r²SCAN predicts that tetragonal Al₃P₂N in P4̄m2, No. 115 (remark: doubtful) has a lattice contribution to the c-axis thermal conductivity at 300 K of 21.11 W/m-K.
r²SCAN predicts that tetragonal AlB₂N₂P in I4̄m2, No. 119 (at 20 GPa) (remark: doubtful: two programs disagree under PBEsol) has a lattice contribution to the c-axis thermal conductivity at 300 K of 127.2 W/m-K.
r²SCAN gives rhombohedral CuGeAsS in R3m, No. 160 (remark: doubtful) a lattice contribution to the c-axis thermal conductivity at 300 K of 13.13 W/m-K.
r2SCAN+D3(BJ) predicts that trigonal HfPtS₄ in P3̄m1, No. 164 (remark: doubtful) has a lattice contribution to the c-axis thermal conductivity at 300 K of 1.780 W/m-K.
GGA-PBEsol gives Hg7Se5Te2 in R3m (remark: doubtful; metallic, and in good metals electrons carry most of the heat; the lattice part leaves out scattering by electrons, so may be too high) a lattice contribution to the c-axis thermal conductivity at 300 K of 0.926 W/m-K.
rev-vdW-DF2 predicts that ZnTe in R-3m (remark: doubtful: two programs disagree under rev-vdW-DF2) has a lattice contribution to the c-axis thermal conductivity at 300 K of 0.907 W/m-K. In the lab, ZnTe (cubic, F-43m) shows a thermal conductivity of 0.18 W/(cm K) (300 K).
r²SCAN predicts that rhombohedral InAl₃O₆ in R3̄, No. 148 (remark: doubtful) has a lattice contribution to the c-axis thermal conductivity at 300 K of 8.467 W/m-K.